formula; space group; functional; remark; result
VCo2IrH; P42/mmc; r2SCAN meta-GGA; -; net moment 0.92 μB/formula unit
BaHfN2; P4/nmm; HSEsol; -; total spin moment 0.00 μB/formula unit
NaF·3H2O; Imm2; r2SCAN+rVV10; -; magnetic moment per formula unit 0.00 μB
RbSm(CO3)2; C2/c; r2SCAN+rVV10; 4f moments left out; magnetic moment 0.00 μB/formula unit
TlYNbO2; P3; r2SCAN meta-GGA; -; total moment μ_tot 0.00 μB per formula unit
Co3Ni2AgAl15; Cm; DFT (PBEsol); another spin order may be lower; total magnetic moment 1.36 μB/formula unit
HfW2VSi4; Pm; r2SCAN meta-GGA; another spin order may be lower; total spin moment 1.09 μB/formula unit
Tl14Fe2O9; P3; PBE+U; another spin order may be lower; magnetic moment 9.90 μB per formula unit
LiFe2Br6; Pnnm; r2SCAN+U+rVV10; -; total magnetic moment 1.00 μB/formula unit
MnCoGa2; I4/mmm; r2SCAN meta-GGA; -; total magnetic moment 0.00 μB/formula unit
Cr2O3; R-3c; LAK; in its own antiferromagnetic order; net moment per formula unit 0.00 μB
CeNi2B2N; I4/mmm; r2SCAN meta-GGA; -; total magnetic moment per formula unit 0.37 μB
Sb2OS2; P21/m; r2SCAN+D4; -; magnetic moment 0.00 μB/formula unit
Mn3Co3Ni2N2; Pmmm; DFT (PBEsol); another spin order may be lower; total spin moment per formula unit 11.61 μB
Mg3NiO4; Pm-3m; r2SCAN meta-GGA; -; net moment per formula unit 0.00 μB
NaNb3Au2; P4/mmm; r2SCAN meta-GGA; -; total spin moment 0.00 μB per formula unit
La2BiTh2SbO2NH; Pmm2; HSE06 hybrid DFT; -; magnetic moment 0.00 μB/formula unit
OsNb15N20; Cm; r2SCAN meta-GGA; -; net magnetic moment per f.u. 0.00 Bohr magnetons
Fe6CrMo2Mn3; Immm; r2SCAN meta-GGA; "doubtful; another spin order may be lower"; magnetic moment 17.41 μB/formula unit
NaLiBi2O6; P-1; HSE06 hybrid DFT; -; net moment 0.00 μB/formula unit
K2H7F9; P1; r2SCAN+rVV10; -; total magnetic moment 0.00 μB per formula unit
RbHfAsS; R3m; r2SCAN meta-GGA; -; magnetic moment 0.00 μB per formula unit
CsScCl3; P63/mmc; r2SCAN meta-GGA; -; magnetic moment 0.00 μB/formula unit
Ni5Cu2Ga; I4/mmm; r2SCAN meta-GGA; -; net magnetic moment 1.73 μB per formula unit
Ni3RhH4; Pm-3m; r2SCAN meta-GGA; -; magnetic moment 0.81 μB per formula unit
WMn4Al; F-43m; HSE03; "doubtful; other calculations of this phase find no net moment"; magnetic moment 13.29 μB/formula unit
CrIr; Pmma; r2SCAN meta-GGA; -; net moment 0.00 μB/formula unit
Fe2CoPt; P4/mmm; r2SCAN meta-GGA; -; net moment 0.00 μB/formula unit
Ba3AgGaTe5; Pnma; r2SCAN+rVV10; -; magnetic moment 0.00 μB per formula unit
BeFe2O4; Pnma; r2SCAN meta-GGA; -; net magnetic moment 0.00 μB/formula unit
AgZnInTe3; C2221; r2SCAN+rVV10; -; net moment 0.00 μB/formula unit
Tl2WO4; I-42d; DFT (PBE); -; total spin moment per formula unit 0.00 μB